DFT results

When tetragonal ordered CdTe0.5Se0.5 (space group P-4m2) is calculated with r2SCAN+rVV10 shifted to the HSE06 gap, the calculated optical absorption onset relative to Eg is 0.05 eV, the optical absorption edge at 10 μm⁻¹ (direct transitions only) is 2.87 eV, the absorption coefficient at 589 nm from direct transitions is 5.7 per μm and the photovoltaic efficiency limit of a 0.5 μm film from direct optical transitions is 31.4 %.
When orthorhombic Cu2Y2O5 (space group Pna21) is calculated with r2SCAN meta-GGA, the √⟨u²⟩ per Cartesian component for Y at 0 K is 0.036 Å, the √⟨u²⟩ per Cartesian component for Cu at 0 K is 0.041 Å and the √⟨u²⟩ per Cartesian component for O at 0 K is 0.055 Å.